Computed values

Compound  Space group  Case  Functional  Remark  Result  expt.
SrCaAgTe3  Cmcm, orthorhombic  -  r2SCAN+rVV10  -  EFG Vzz (Sr) -2.33 ×10²¹ V/m²; (Vxx − Vyy)/Vzz at the Sr site 0.38; absolute value of the nuclear quadrupole coupling constant of strontium 17.2 MHz; position of the highest-frequency peak in the strontium NQR spectrum 2.83 MHz; EFG Vzz (Ca) -0.46 ×10²¹ V/m²; (Vxx − Vyy)/Vzz at the Ca site 0.00  -
Gd(SeO3)Cl  Pnma, orthorhombic  -  r2SCAN  -  calculated density 4.61 g/cm3; formation energy ΔEcp relative to the most competing phases -49 meV atom⁻¹; energy of cohesion 4.89 eV per atom  -
zinc metasilicate  P2_1, monoclinic  -  r2SCAN, of the electrons alone, at long wavelengths  -  birefringence magnitude 0.029; index of refraction 1.640  ZnSiO3 (amorphous): refractive index = 1.65 (at 589 nm)
WSe2  -  C migration by the interstitial mechanism, bulk 2H, charge 0  CCSD(T) embedded in RPA+  The program warned of gap_may_close; The region's orbitals weren't clearly set apart from the rest in both structures, so the two regions may not be alike; The program warned of embedding_orbital_count_uncertain and gap_may_close; this method missed its lab check  ΔEm for migration in the (0 0 1) plane 1.78 eV  -
Hf6N5  C2/m  (131) surface, ending in Hf6N5 over Hf6N5  r2SCAN  -  work function φ 2.6 eV  -
Ag4Au4Te  I4/mmm, tetragonal  -  r2SCAN  -  mean interband ε″ (800–2500 nm) 40  -
Ag2MgSiTe4  I-4, tetragonal  -  r2SCAN+rVV10  -  shear modulus μ 14 GPa; Young's modulus of elasticity 37 GPa  -
Mg4PdPt2  R-3m, rhombohedral  -  MACE-MPA-0 (machine-learned potential)  without LO-TO splitting  ω_max(Γ) 278 1/cm  -
SrMoAsO6  P312, trigonal  -  r2SCAN+U  -  electron DOS effective mass 10 mₑ; CB effective density of states at 300 K 8.2e+20 cm⁻³; energy separation to the next conduction band of the same spin 0.11 eV; mh 3.6 mₑ; mh* (DOS) 3.7 mₑ; VB effective density of states at 300 K 1.8e+20 cm⁻³  -
cubic CoSi(110)/cubic PbS(100), coincidence cell 2  -  -  r2SCAN+rVV10  -  minimum interfacial distance 2.27 Å; interface dipole potential 0.939 eV  -
scheelite-type LuVO4  I41/a  Zr on Lu's site  HSE06  further charges may be stable  trap level Et − Ev (+/0) 3.08 eV; trap depth Ec − Et (+/0) 1.09 eV  -
Hf3P2  Pnma  -  r2SCAN  -  absorption cross section per unit volume of a small sphere in water from 400 to 700 nm 15 μm²/μm³; absorption cross section per unit volume of a small sphere in water from 700 to 1350 nm 5.1 μm²/μm³  -